formula, space group, functional, crystal elongation from the Wulff construction, equilibrium morphology flatness, percentage area of the main crystallographic form in the equilibrium habit [%], Wulff-shape surface energy Σγ_hkl A_hkl/ΣA_hkl [J/m^2], ΔE_f (5 nm particle) [eV atom⁻¹], sphericity of the equilibrium crystal shape
Zr3GeO8, I-42m, r²SCAN+rVV10, 1, 1.1, 33, 1.78, -3.186, 0.96